DFT results

## Li₂AgIn₄Rh₅F₃₀ in P3̄
r2SCAN results
calculated E_gap: 0.8 eV